First-principles data

When CsCl-type ScMg is calculated with r2SCAN, the volume of the unit cell is 46.58 Å³, the number of atoms in the cell is 2 and the volume per atom is 23.29 Å³. When AgAuCdGeTe4 (space group I-4) is calculated with PBEsol, the volume of the unit cell (Z = 2) is 497.0 Å³. We ran r2SCAN on TiNbCo2Cu2 (space group P-3m1) and found that its volume of the unit cell (Z = 1) is 76.37 Å³. We ran r2SCAN on La6C2O2N (space group C2/m) and found that its volume of the unit cell (22 atoms) is 455.2 Å³ and its volume per atom is 20.69 Å³. When LiScZrCoCu2Al3 (space group Pm) is calculated with HSE06, the volume of the unit cell (9 atoms) is 142.3 Å³. We ran HSE06 on PbV3O6(PO4) (space group Pna2_1) and found that its volume of the unit cell (60 atoms) is 882.0 Å³ and its volume per atom is 14.70 Å³. We ran r2SCAN on Pd3S2 (space group R32) and found that its volume of the unit cell (hexagonal axes, 15 atoms) is 257.6 Å³. We ran r2SCAN on Mg6S5Se (space group R3) and found that its volume of the unit cell (hexagonal axes) is 832.9 Å³ and its number of atoms in the cell is 36. We ran HSE12s on Ta2NbSn3Se6 (space group P-62m) and found that its volume of the unit cell is 280.7 Å³ and its number of formula units Z is 1. We ran PET-OMat-S (machine-learned potential) on SrMg3SiN4 (space group Cm) and found that its volume of the unit cell is 232.4 Å³ and its number of formula units Z is 2. We ran r2SCAN on Au4SiBi (space group Cmcm) and found that its volume of the unit cell is 505.4 Å³ and its number of atoms in the cell is 24. We ran r2SCAN on Rh2S3 (space group R-3c) and found that its volume of the unit cell (hexagonal axes) is 490.2 Å³ and its number of atoms in the cell is 30. When LiSrAs (space group P4/nmm) is calculated with PBEsol, the volume of the unit cell (6 atoms) is 137.5 Å³. We ran r2SCAN+rVV10 on Rb4Ge2Sb2OS7I2 (space group P1) and found that its volume of the unit cell is 548.6 Å³ and its number of formula units Z is 1. When B1 KF is calculated with LDA, the volume of the unit cell is 138.3 Å³ and the number of formula units Z is 4. When HgPb2Br4 (space group C2/m) is calculated with PET-MAD-S 1.6 (machine-learned potential), the volume of the unit cell (Z = 2) is 578.5 Å³ and the volume per atom is 41.32 Å³. We ran PBEsol on MoAu3Te4 (space group P-43m) and found that its volume of the unit cell is 225.0 Å³ and its number of formula units Z is 1. We ran r2SCAN on Zr5CuSn3 (space group P6_3/mcm) and found that its volume of the unit cell (18 atoms) is 380.3 Å³. When Mn3CoTi2O8 (space group I2_12_12_1) is calculated with PBE+U, the volume of the unit cell is 667.5 Å³ and the number of formula units Z is 4. We ran HSE06 on HfAu3 (space group I4/mmm) and found that its volume of the unit cell (Z = 2) is 144.7 Å³. We ran r2SCAN on Ta3Nb8 (space group C2/m) and found that its volume of the unit cell is 396.5 Å³, its number of formula units Z is 2 and its volume per atom is 18.02 Å³. We ran r2SCAN on Sn3Se2Te (space group Immm) and found that its volume of the unit cell is 347.0 Å³ and its number of atoms in the cell is 12. We ran PBE on Pb2STe (space group R-3m) and found that its volume of the unit cell (hexagonal axes, 12 atoms) is 374.2 Å³ and its volume per atom is 31.18 Å³. We ran PET-OMat-S (machine-learned potential) on ordered Sr0.25Ca0.75Se2 (space group P2) and found that its volume of the unit cell (12 atoms) is 329.4 Å³.